With r2SCAN+rVV10, we obtain for Sn(100) on SnO(001) (litharge structure) (remark: this method failed a lab check: a work of adhesion's change between two substrates) a work of interfacial separation per unit area of 0.37 J/m2, a work of adhesion W$_{ad}$ (at most 2γ_metal) of 0.37 J/m2 and a Young's contact angle of 113 degrees.
With rSCAN, we obtain for Sn2NbSe3Te3 (P3m1) (remark: doubtful: it includes the strain energy of another functional's geometry) a ΔH$_{f}$ of -0.4 eV per atom.
With r2SCAN+rVV10, we obtain for Rb$_{2}$S$_{2}$ (P$\bar{6}$2m) (T = 300 K) a 50% quantile of the κ$_{L}$-weighted phonon frequency distribution of 32 cm^-1 and a 90% quantile of the κ$_{L}$-weighted phonon frequency distribution of 64 cm^-1.
With HSE06, we obtain for CsSrBrCl$_{2}$ (P4/mmm) a calculated VBM–CBM gap of 6.0 eV.
With r2SCAN, we obtain for Cs$_{2}$PdC$_{2}$ (P$\bar{3}$m1) (T = 300 K) a lattice contribution to the thermal conductivity parallel to a of 1.1 W/m-K, a b-direction phonon thermal conductivity k$_{ph}$ of 1.1 W/m-K and a lattice thermal conductivity κ$_{l}$ in the c direction of 12 W/m-K.
With HSE06, we obtain for Sr$_{2}$Pd$_{2}$Ga (Fdd2) (remark: doubtful: it includes the strain energy of another functional's geometry) a ΔH$_{f}$ of -0.8 eV per atom.
With r2SCAN, we obtain for Ce2PuSb2N2 (C2/m) an energy above the convex hull of 16 meV/atom, an E$_{coh}$ of 5.07 eV per atom, a crystal density of 8.19 g/cm^3 and a ΔE$_{f}$ with SOC of -1.404 eV per atom.
With r2SCAN+rVV10, we obtain for PtH2I6 (C2/c) an energy above the convex hull of 27 meV/atom, an E$_{coh}$ of 2.23 eV per atom, a crystal density of 5.28 g/cm^3 and a ΔE$_{f}$ with SOC of -0.051 eV per atom.